First-principles data

formula	symmetry	case	functional	activation energy for migration in all three dimensions [eV]
TmCu2Ge2	I4/mmm	Cu migration by the interstitial mechanism, path: the easiest that leads in all three directions	r²SCAN on a learned potential's paths	0.54
InBa₂	Pnma	migration of the Ba vacancy, path: the easiest that leads in all three directions	r²SCAN on a learned potential's paths	0.36